Compound; Space group; Case; Functional; Result
tetragonal LaFeGeH; P4/nmm; -; DFT-r2SCAN; atomic volume 17.1 Å³ per atom
trigonal BeSiN₂ (beryllium silicon nitride); P3m1; -; PET-OMAD-S (machine-learned potential); energy relative to the Pca21 phase 56.11 meV per atom
Sr3ZnRhO6; R-3c; -; DFT-r2SCAN; "ε″ (interband, 3 eV) 0.23; ε″ (interband, 5 eV) 5.7"
KNa2FeO3; Pnma; -; r2SCAN+U; "me* (DOS) 0.71 m0; effective density of states in the conduction band at 300 K 1.5e+19 cm⁻³; energy separation to the next conduction band of the same spin 0.08 eV; valence-band hole effective mass 9.1 m0; effective hole mass for density of states calculations 12 m0; Nv at 300 K 1e+21 cm⁻³"
rhombohedral Rb₂U₃RuO₁₂; R3̄m; -; DFT-r2SCAN; "Ru–O nearest-neighbor distance 1.97 Å; U–O nearest-neighbor distance 2.00 Å; Rb–O nearest-neighbor distance 3.37 Å"
orthorhombic Sc₃Ir₄Al(010) surface; Pmmm; -; DFT-r2SCAN; surface energy 2.15 J/m^2
orthorhombic Y₂WO₆ (yttrium oxytungstate); P2₁2₁2₁; (001) facet, outermost layer 2 O, subsurface O, from the bulk band edges; DFT-r2SCAN; surface ionisation energy 8.19 eV
Sr6IrO; P-31m; -0.8% uniaxial strain along [0001]; DFT-HSE06; calculated band gap 0.00 eV
ThCr2Si2-type SmIr₂Si₂; -; -; DFT-r2SCAN; "mass per unit volume 11.71 g cm⁻³; formation energy ΔEcp relative to the most competing phases -97 meV per atom; density of states at the Fermi level 0.38 per eV per atom"
orthorhombic CdBeTe₂; Pna2₁; at a temperature of 300 K; r2SCAN+rVV10; "lattice thermal conductivity (kL) 5.8 W m-1 K-1; lattice thermal conductivity without isotope scattering 5.9 W m-1 K-1; lattice thermal conductivity including grain-boundary scattering (100 nm grains) 2.4 W m-1 K-1; thermal diffusivity due to phonons 4.3 mm²/s; heat capacity at constant volume (Cv) 1.36 MJ/(m³ K); anharmonic linewidth/frequency (heat-capacity-weighted, %) 0.80"
211 MAX phase chromium aluminum carbide; -; -; DFT-r2SCAN; formation energy -0.13 eV atom⁻¹
cubic Ga₃AlN₄; P4̄3m; biaxially strained by +1.6% in the (001) plane; DFT-r2SCAN; "lowest zone-center optical phonon frequency (negative if imaginary) 185.8 1/cm; mean phonon thermal conductivity κph at a temperature of 300 K 116.1 W m-1 K-1; in-plane (⊥ c) lattice thermal conductivity at 300 K 117.2 W m-1 K-1; κL along the c axis at 300 K 113.9 W m-1 K-1; mean κ_lat of the monoisotopic crystal at T = 300 K 127.2 W m-1 K-1"
tetragonal K₃(SeO₄)F; I4/mcm; -; DFT-r2SCAN; "shear modulus G 19.2 GPa; Young's modulus E 48.1 GPa; Poisson ratio (ν) 0.25; mass per unit volume 3.06 g cm⁻³; bulk modulus B 31.9 GPa; universal anisotropy 0.32"
TaMoN; P4/nmm; -2% uniaxial strain along [001]; DFT (LDA); DOS near EF (about ±0.2 eV) 0.282 states/eV per atom
ScAuTe2; R-3m; on the lattice of ScInTe2; DFT-PBEsol; "DOS near EF (about ±0.2 eV) 0.379 states/eV per atom; average vF 3.751 10⁵ m/s; C11 32.30 GPa; C12 31.47 GPa; C13 18.13 GPa; C33 45.73 GPa"
monoclinic TiSi₅O₁₂; C2; -; DFT-r2SCAN; atomic volume 13.3 Å³ per atom